Y₃PdZn₃Si₂ (space group P6̄2m) by r2SCAN meta-GGA => Si 3p orbital occupancy per atom 3.5, DOS-weighted average of E − EF over occupied Si 3p states -2.50 eV
MgZrWO₆ (space group P4₂nm) by HSE06 hybrid DFT => theoretical direct gap Eg^dir 3.86 eV, theoretical band gap with SOC 3.83 eV, theoretical min. direct gap (incl. SOC) 3.83 eV
Cu2MoTe5 (space group P1) by r2SCAN+rVV10 => crystallographic density Dx 6.92 g/cm3, energy relative to competing phases 51 meV atom⁻¹, cohesive energy (E_coh) 3.45 eV atom⁻¹, density of states at the Fermi level 0.30 per eV per atom
GeSiSe₃ (space group C2/m) by r2SCAN+rVV10 => total magnetic moment per atom 0.00 μB per atom
Y₃MgIr₂PdZn₂ (space group Amm2) by r2SCAN meta-GGA => energy width ΔE of the hyperbolic window 0.00 eV, average interband ε₂ between 800 and 2500 nm 42
Zr₂AsN (space group P6₃/mmc) by r2SCAN meta-GGA => R at λ = 450 nm 46 %, R at λ = 550 nm 48 %, R at λ = 633 nm 53 %, R at λ = 650 nm 54 %
SrMg₃Ag₉ (space group C2/m) by r2SCAN meta-GGA => volume 19.6 Å3/atom
AgMg₂InTe₄ (space group I4̄2m) by r2SCAN and r2SCAN+rVV10 => low-frequency dielectric constant 8.9
BaSbO₂Cl (space group Cmcm) by HSE06 hybrid DFT => theoretical direct gap Eg^dir 3.99 eV
IrCu₄Zn₅ (space group P4/mmm) by r2SCAN meta-GGA => Im ε_inter at ħω = 3 eV 7.7, Im ε_inter at ħω = 5 eV 7.4
Rb₃Y₂AcTe₆ (space group C2/m) by r2SCAN+rVV10 => main component Vzz of the EFG tensor at Y 0.22 ×10²¹ V/m², Y-site field-gradient asymmetry parameter 0.49, main component Vzz of the EFG tensor at Ac 6.83 ×10²¹ V/m², Ac-site field-gradient asymmetry parameter 0.09
TaF5 (space group P21/c) by r2SCAN+rVV10 => nearest-neighbour Ta–F distance 1.86 Å
ordered Zr₀.₂₅Ti₀.₇₅AuAl (space group C2/m) by DFT (PBEsol) => theoretical Eg 0.00 eV
CaMgGa3 (space group I-4m2), on the lattice of CaZnGa3 by AM05 => average DOS within approximately ±0.2 eV of the Fermi level 0.232 states/eV per atom
melilite-type Ca₂MgGe₂O₇ by r2SCAN shifted to the HSE06 gap => no(589 nm) 1.71, refractive index nc at 589 nm 1.76
VPO4 (space group P63mc) by r2SCAN+U => nearest-neighbour P–O distance 1.52 Å, nearest-neighbour V–O distance 1.87 Å